| Formula | Space group | Functional | Result |
|---|---|---|---|
| Nb₇P₄ | C2/m | r2SCAN meta-GGA | stiffness matrix element C11 343 GPa; stiffness matrix element C12 146 GPa; stiffness matrix element C13 151 GPa; stiffness matrix element C22 330 GPa; stiffness matrix element C23 141 GPa; stiffness matrix element C33 350 GPa |
| Ni₃Sn₂VP₆O₂₄ | R3 | r²SCAN+U | nearest-neighbour P–O distance 1.48 Å; nearest-neighbour V–O distance 1.84 Å; nearest-neighbour Ni–O distance 1.94 Å; nearest-neighbour Sn–O distance 2.07 Å |